Computed values

[DFT-HSE06] CaFeLaO4 in Cmc21, wavelength: 193: refractive index n at 193 nm from the HSE06 band structure = 2.12, birefringence at 193 nm from the HSE06 band structure = 0.165
[DFT-r2SCAN] Nb2PRbS10 in Pc: formation energy = -0.87 eV per atom
[r2SCAN+D3(BJ)-ATM] AsF6NaRb2 in Fm-3m: lowest zone-center optical phonon frequency (negative if imaginary) = 59.18 1/cm, direction-averaged optical dielectric constant = 2.342, static refractive index n(0) averaged over directions = 1.530, birefringence (n_e − n_o) = 0.000
[DFT-r2SCAN] Ge4Ir4LaSr in P4/mmm: ε_2^inter(0.5 eV) = 14, ε_2^inter(0.75 eV) = 14, ε_2^inter(1 eV) = 15, ε_2^inter(1.25 eV) = 19, ε_2^inter(1.5 eV) = 19, ε_2^inter(2 eV) = 14
[DFT-r2SCAN] O7Pb2Si2 in C2: hydrogenic acceptor level depth E_A − E_V = 215.0 meV, hydrogenic acceptor radius = 2.7 angstrom, donor level depth E_C − E_D (hydrogenic model) = 136.8 meV, hydrogenic donor radius = 4.3 angstrom, total (electronic + ionic) dielectric constant ε_0 for screening of a point charge = 13.1
[DFT-r2SCAN] AgCr2Se4 in Fd-3m, absolute temperature 300 K: frequency below which phonons contribute 50% of κ_L in 100 nm grains = 45 1/cm, frequency below which phonons contribute 90% of κ_L in 100 nm grains = 126 1/cm
[DFT-r2SCAN] Al4Cr3 in I4/mmm: slope of ln(magnetic moment) vs. ln(volume) = 2.08, hydrostatic bulk modulus = 110 GPa
[r2SCAN and HSE06] VSe in P63/mmc: ε_s = 10.1
[r2SCAN+rVV10 with HSE06 band edges] LaPb3(100) [Pm-3m] on MnS(100) [Fm-3m] (remark: this method failed a lab check: a barrier's change between two metals on one substrate): barrier height Φ_Bn = 1.03 eV, barrier height Φ_Bp = 1.79 eV
[DFT-r2SCAN] CuMg2O8V2 in P21/c: N_V (300 K) = 1.5e+21 cm^-3, energy separation to the next valence band of the same spin = 0.00 eV, absolute energy difference between the majority- and minority-spin VBMs = 0.10 eV
[DFT-r2SCAN] BiNpO8Sc2 in Cmmm: calculated E_g (direct) = 0.35 eV, calculated band gap including spin-orbit coupling = 0.36 eV
[DFT-HSE06] MnAuTe4 in C2/m: calculated band gap = 0.00 eV
[HISS] InZnZr in P63/mmc: atomic volume = 19.4 Å³ per atom
[r2SCAN+rVV10] Ba4La3SrTe8 in R-3m: density of states at the Fermi energy = 0.43 per eV per atom
[DFT-HSE06] CeCs3Se6Th2 in C2/m: calculated band gap = 0.00 eV
[r2SCAN+rVV10] PSScSe3 in P-1: electron effective mass along a direction 12° from [110] = 0.61 m_e, electron effective mass along a direction 11° from [1−10] = 0.68 m_e, electron effective mass at 13° from the normal to the ab plane = 6.8 m_e